Simulation summary

| Compound | Space group | System | Method | Remark | Result |
|---|---|---|---|---|---|
| HfNiGe | Pnma, #62 | inner-shell 3d electrons of Ge atoms, reference: germanium, in space group 227 | DFT (r2SCAN) | - | binding energy from the Fermi level 28.43 eV; binding energy shift -0.93 eV; initial state part of the shift -0.77 eV; screening part of the shift -0.16 eV |
| WC-type TaN | - | inner-shell 1s electrons of N atoms | hybrid DFT (HSE06) | The crystal has few states at the Fermi level, so the lifted electron may raise that level in the supercell, and the energy with it. In r2SCAN such crystals' lines lay up to 0.8 eV above those with the electron taken out | binding energy from the Fermi level 397.82 eV |
| omega-WB2 | - | inner-shell 1s electrons of B atoms, reference: ZrB2, in space group 191 | DFT (r2SCAN) | - | binding energy from the Fermi level 188.53 eV; binding energy shift 0.63 eV; initial state part of the shift 0.64 eV; screening part of the shift -0.01 eV |
| NiTa3S6 | P6322, #182 | inner-shell 2p electrons of S atoms, reference: 2H-TaS2, in space group 194 | DFT (r2SCAN) | - | binding energy from the Fermi level 161.60 eV; binding energy shift 0.79 eV; initial state part of the shift 0.65 eV; screening part of the shift 0.14 eV |
| Sr2MoO4 | Immm, #71 | inner-shell 1s electrons of O atoms | r2SCAN+U | The crystal has few states at the Fermi level, so the lifted electron may raise that level in the supercell, and the energy with it. In r2SCAN such crystals' lines lay up to 0.8 eV above those with the electron taken out | binding energy from the Fermi level 529.24 eV |
| Ir2Al9 | P21/c, #14 | inner-shell 4f electrons of Ir atoms, reference: iridium, in space group 225 | DFT (r2SCAN) | - | binding energy from the Fermi level 60.64 eV; binding energy shift -0.16 eV; initial state part of the shift -0.70 eV; screening part of the shift 0.55 eV |
| ThCr2Si2-type BaCo2As2 | - | inner-shell 2p electrons of Co atoms, reference: CoTe2, in space group 164 | DFT (r2SCAN) | - | binding energy from the Fermi level 778.06 eV; binding energy shift 0.00 eV; initial state part of the shift 0.45 eV; screening part of the shift -0.45 eV |
| ScB12 | Fm-3m | Sc 2p core level, reference: scandium, in space group 194 | DFT (r2SCAN) | - | binding energy from the Fermi level 399.28 eV; binding energy shift 0.98 eV; initial state part of the shift 0.65 eV; screening part of the shift 0.33 eV |
| In4Sb3As | P-43m, #215 | inner-shell 3d electrons of In atoms, reference: indium, in space group 139 | DFT (r2SCAN) | - | binding energy from the Fermi level 444.04 eV; binding energy shift 0.14 eV; initial state part of the shift -0.12 eV; screening part of the shift 0.26 eV |
| TiTa3N4 | Pm-3m, #221 | inner-shell 2p electrons of Ti atoms, reference: titanium, in space group 194 | DFT (r2SCAN) | - | binding energy from the Fermi level 454.56 eV; binding energy shift 0.76 eV; initial state part of the shift 1.09 eV; screening part of the shift -0.33 eV |
| La10Si8O3 | P6/mmm | O 1s core level, reference: IrO2, in space group 136 | DFT (r2SCAN) | - | binding energy from the Fermi level 530.23 eV; binding energy shift 0.23 eV; initial state part of the shift -0.22 eV; screening part of the shift 0.45 eV |
| Sr2Zn17 | R-3m, #166 | inner-shell 3d5/2 electrons of Sr atoms | hybrid DFT (HSE06) | - | binding energy from the Fermi level 131.26 eV |